## CdHgS2 (I-42d, No. 122)
hybrid DFT (HSE06) results
unit-cell volume (16 atoms): 411.6 Å³

## Mo2Al3 (I4/mmm, No. 139)
DFT (r2SCAN) results
volume of the conventional unit cell (Z = 2): 152.6 Å³

## Mn3Sb2 (P42/nmc, No. 137)
DFT (r2SCAN) results
unit cell volume: 1021 Å³
number of formula units Z: 8

## Y4FeGa12 (Im-3m, No. 229)
DFT (r2SCAN) results
cell volume V (Z = 2): 625.9 Å³
volume per atom: 18.41 Å³